- Pu2O3 (P-3m1): r²SCAN+U calculated minimum vertical gap between the valence and conduction bands 1.42 eV, calculated electronic band gap Eg with SOC included 1.21 eV
- K₂LiO₄V (C2/m, monoclinic): GW (G0W0@r²SCAN) calculated minimum vertical gap between the valence and conduction bands 7.07 eV, Z(VBM) 0.76, Z_CBM 0.77
- BaNpTcO6 (P312): HSE06 calculated minimum vertical gap between the valence and conduction bands 2.42 eV
- Tl5Br2Cl3 (C2/m): HSE06 calculated minimum vertical gap between the valence and conduction bands 2.88 eV, calculated electronic band gap Eg with SOC included 2.63 eV, calculated smallest direct gap including spin–orbit coupling (SOC) 2.66 eV
- CaPtNpO6 (P-31c): HSE06 calculated minimum vertical gap between the valence and conduction bands 3.07 eV
- BaMgO₇Te₂ (Ama2, orthorhombic): HSE06 calculated minimum vertical gap between the valence and conduction bands 3.83 eV, calculated electronic band gap Eg with SOC included 3.81 eV, calculated smallest direct gap including spin–orbit coupling (SOC) 3.83 eV
- AgBaS₃Sc (Cmcm, orthorhombic): r²SCAN calculated minimum vertical gap between the valence and conduction bands 1.72 eV
- cubic La2O3 (Ia-3): B3LYP calculated minimum vertical gap between the valence and conduction bands 5.44 eV [lab value: La2O3 (C-form, Ia-3): optical gap = 5.6 eV (film, onset of strong absorption, UV absorption edge)]